Crystal; Space group; experimental value; Theory; Result
γ-Na2B4O7; P-1; Na2B4O7 (amorphous): density 2.4 g/cm³ (described as glassy solid); r2SCAN; "formation energy relative to the convex hull 0.0 meV/atom; cohesive energy per atom 6.13 eV atom⁻¹; mass per unit volume 2.54 g/cm^3"
NaCaI3; P-6c2; -; r2SCAN+rVV10; "formation energy relative to the convex hull 44 meV/atom; cohesive energy per atom 3.20 eV atom⁻¹; mass per unit volume 3.89 g/cm^3; energy of formation including the spin-orbit interaction -1.636 eV atom⁻¹"
Na2CuPS4; I-4; -; r2SCAN; "formation energy relative to the convex hull 24 meV/atom; cohesive energy per atom 3.46 eV atom⁻¹; mass per unit volume 2.67 g/cm^3"
SrCaCuO2Cl2; I4mm; -; r2SCAN+U; "formation energy relative to the convex hull 7 meV/atom; mass per unit volume 4.12 g/cm^3"
CuMg30NiO32; P4/mmm; -; r2SCAN+U; "formation energy relative to the convex hull 9 meV/atom; mass per unit volume 3.81 g/cm^3"
BaLa3Cr3TiO12; P2/c; -; r2SCAN+U; "formation energy relative to the convex hull 14 meV/atom; mass per unit volume 6.58 g/cm^3"
K3Mn(CO3)(PO4); P2_1/m; -; r2SCAN+U; "formation energy relative to the convex hull 0.0 meV/atom; mass per unit volume 2.90 g/cm^3"
Ba2Y2O5; C2/m; -; r2SCAN; "formation energy relative to the convex hull 56 meV/atom; cohesive energy per atom 6.29 eV atom⁻¹; mass per unit volume 5.66 g/cm^3"
stannite CuZn2InSe4; -; -; r2SCAN; "formation energy relative to the convex hull 5 meV/atom; cohesive energy per atom 3.12 eV atom⁻¹; mass per unit volume 5.49 g/cm^3"
beta-Cu2V2O7; -; density 3.869 g/cm³ (β (ziesite), calculated from X-ray cell); r2SCAN; "formation energy relative to the convex hull 0.0 meV/atom; cohesive energy per atom 5.25 eV atom⁻¹; mass per unit volume 3.87 g/cm^3"
K3La3ZrO8; R-3m; -; r2SCAN; "formation energy relative to the convex hull 43 meV/atom; cohesive energy per atom 5.89 eV atom⁻¹; mass per unit volume 4.46 g/cm^3"
La2InN3; C2/c; -; r2SCAN; "formation energy relative to the convex hull 40 meV/atom; cohesive energy per atom 5.12 eV atom⁻¹; mass per unit volume 6.92 g/cm^3"
Ca(OH)Cl; P3m1; -; r2SCAN+rVV10; "formation energy relative to the convex hull 24 meV/atom; cohesive energy per atom 4.55 eV atom⁻¹; mass per unit volume 2.42 g/cm^3"
KY(SeO3)2; Pnma; density 3.831 g/cm³ (calculated from X-ray cell); r2SCAN; "formation energy relative to the convex hull 0.0 meV/atom; cohesive energy per atom 4.65 eV atom⁻¹; mass per unit volume 3.78 g/cm^3"
CsN2H5S2O6; P2_12_12_1; -; r2SCAN+rVV10; "formation energy relative to the convex hull 58 meV/atom; cohesive energy per atom 3.96 eV atom⁻¹; mass per unit volume 2.79 g/cm^3"
Na4BeH6; Cc; -; r2SCAN; "formation energy relative to the convex hull 43 meV/atom; cohesive energy per atom 2.27 eV atom⁻¹; mass per unit volume 1.15 g/cm^3"